First-principles data

We ran HSE06 on strontium orthovanadate (Sr3V2O8) (space group R-3m) and found that its cell volume V (hexagonal axes) is 550.7 Å³, its number of formula units Z is 3 and its volume per atom is 14.12 Å³.
When Cs2InGaH4 (space group Pmma) is calculated with r²SCAN, the cell volume V is 392.8 Å³ and the number of formula units Z is 2.
We ran r²SCAN on CoAl6Ge2 (space group P-62m) and found that its cell volume V (9 atoms) is 141.8 Å³.
We ran r²SCAN on ZrTi4N (space group C2/c) and found that its cell volume V is 383.8 Å³ and its number of atoms in the cell is 24.
When HfZr2Pt4Bi4 (space group Ama2) is calculated with PBEsol, the cell volume V is 1060 Å³ and the number of formula units Z is 4.
When Ta5Ru (space group P4/mmm) is calculated with r²SCAN, the cell volume V (6 atoms) is 103.2 Å³ and the volume per atom is 17.20 Å³.
When CrFe3As3 (space group C2/m) is calculated with r2SCAN+rVV10, the cell volume V is 408.0 Å³ and the number of formula units Z is 4.
When trigonal kalsilite (KAlSiO4) is calculated with rSCAN, the cell volume V is 200.6 Å³ and the number of formula units Z is 2.
When CuPt3O8 (space group R-3m) is calculated with r2SCAN+U+rVV10, the cell volume V (hexagonal axes, 36 atoms) is 415.1 Å³ and the volume per atom is 11.53 Å³.
When Y3AlN4 (space group P-43m) is calculated with PBE, the cell volume V (Z = 1) is 129.5 Å³ and the volume per atom is 16.19 Å³.
We ran r²SCAN on B3PAsSb (space group P3m1) and found that its cell volume V is 86.68 Å³ and its number of formula units Z is 1.
When Ir3Rh5 (space group P4/mmm) is calculated with r²SCAN, the cell volume V (Z = 1) is 111.7 Å³.
We ran PBEsol on Cs2LaRuO6 (space group I4/mmm) and found that its cell volume V is 317.7 Å³ and its number of formula units Z is 2.
When GaAl2Sb3 (space group Imm2) is calculated with PET-OMAD-S (machine-learned potential), the cell volume V (12 atoms) is 347.2 Å³.
We ran r2SCAN+rVV10+SOC on Nb3W2 (space group Fmmm) and found that its cell volume V (Z = 4) is 338.4 Å³ and its volume per atom is 16.92 Å³.
When B2 CdAg is calculated with PBE, the cell volume V (2 atoms) is 38.83 Å³ and the volume per atom is 19.41 Å³.
When Ac2HgO2 (space group I4/mmm) is calculated with r²SCAN, the cell volume V (Z = 2) is 249.1 Å³.
We ran r²SCAN on BaSrYWO6 (space group P-1) and found that its cell volume V (Z = 2) is 288.4 Å³.
When ordered MgMnSe0.5Te1.5 (space group P-4m2) is calculated with PET-OMat-S (machine-learned potential) (remark: not the ground state), the cell volume V is 252.8 Å³, the number of atoms in the cell is 8 and the volume per atom is 31.60 Å³.
We ran PBEsol on KGdCo2O6 (space group P4/mmm) and found that its cell volume V (10 atoms) is 104.8 Å³ and its volume per atom is 10.48 Å³.
We ran PBE on Fe3Co (space group Cmmm) and found that its cell volume V (Z = 2) is 92.22 Å³ and its volume per atom is 11.53 Å³.
We ran MACE-MPA-0 (machine-learned potential) on Ca2In (space group P-62m) and found that its cell volume V is 300.8 Å³ and its number of atoms in the cell is 9.
We ran r²SCAN on hafnium silicon telluride (HfSiTe) (space group P4/nmm) and found that its cell volume V (6 atoms) is 137.9 Å³.
When karrooite (magnesium dititanate) is calculated with PBEsol, the cell volume V (Z = 4) is 361.5 Å³.
We ran PBE on Al4Te3 (space group R-3m) and found that its cell volume V (hexagonal axes) is 522.6 Å³ and its number of formula units Z is 3.
When Si3CGe2 (space group P3m1) is calculated with PET-OMat-S (machine-learned potential), the cell volume V is 106.4 Å³, the number of atoms in the cell is 6 and the volume per atom is 17.74 Å³.
We ran PBEsol on CaPdZn4 (space group P-6m2) and found that its cell volume V is 101.0 Å³, its number of formula units Z is 1 and its volume per atom is 16.84 Å³.
When ordered Cd0.4Zn0.6Te0.4Se0.6 (space group Cm) is calculated with PET-OMat-S (machine-learned potential), the cell volume V (20 atoms) is 569.2 Å³ and the volume per atom is 28.46 Å³.
We ran r²SCAN on BaNb4O6 (space group P4/mmm) and found that its cell volume V (11 atoms) is 144.4 Å³ and its volume per atom is 13.13 Å³.
We ran r²SCAN on Y2Au2Ga (space group Cmmm) and found that its cell volume V (10 atoms) is 222.0 Å³.
When MgAl2Te4 (space group R-3m) is calculated with PET-OMat-S+D3(BJ) (machine-learned potential), the cell volume V (hexagonal axes, Z = 3) is 638.1 Å³.
When cubic BTO is calculated with PET-OMat-S (machine-learned potential), the cell volume V is 65.62 Å³ and the number of formula units Z is 1.